Crystal & Method & Result \\
\hline
defect chalcopyrite ZnAl2Se4(001) with a tetragonal YSi2(001) overlayer, coincidence cell 2 & r2SCAN+rVV10 & minimum interfacial distance 2.45 Å; interface dipole potential -1.07 eV \\
rhombohedral InSe(0001) with an orthorhombic Cu3Ge(100) overlayer & r2SCAN+rVV10 & minimum interfacial distance 2.57 Å; interface dipole potential 0.37 eV \\
tetragonal LaOF(101) with an A15 W(111) overlayer & r2SCAN+rVV10 & minimum interfacial distance 1.96 Å; interface dipole potential 1.88 eV \\
tetragonal CuAlSe2(110) with a cubic Fe(110) overlayer & r2SCAN+rVV10 & minimum interfacial distance 2.35 Å; interface dipole potential 0.638 eV \\
tetragonal NbP(001) with a tetragonal Zr2Si(001) overlayer & r2SCAN+rVV10 & minimum interfacial distance 2.78 Å \\
monoclinic La2Si2O7(100) with a rhombohedral Sb(01-15) overlayer & r2SCAN+rVV10 & minimum interfacial distance 3.21 Å; interface dipole potential 0.52 eV \\
cuprite Cu2O(110) with a tetragonal CdSnP2(110) overlayer & r2SCAN+rVV10 & minimum interfacial distance 2.19 Å \\
P21/m Pt6Si5(001) on I41/amd LuVO4(100) & r2SCAN+rVV10 & minimum interfacial distance 1.67 Å; interface dipole potential 0.31 eV \\
rhombohedral La4Ti3O12(0001) with a hexagonal MoN(11-20) overlayer & r2SCAN+rVV10 & minimum interfacial distance 2.07 Å; interface dipole potential 1.86 eV \\
Fm-3m ScB12(110) on Fm-3m Rb2SnCl6(110) & r2SCAN+rVV10 & minimum interfacial distance 1.82 Å; interface dipole potential 0.56 eV \\
orthorhombic Bi2TeO6(010) with a cubic LaZn(100) overlayer & r2SCAN+rVV10 & minimum interfacial distance 1.95 Å; interface dipole potential -1.55 eV \\
tetragonal InGaSb2(100) [zincblende (110)] with a B1 TbTe(100) overlayer & r2SCAN+rVV10 & minimum interfacial distance 3.02 Å \\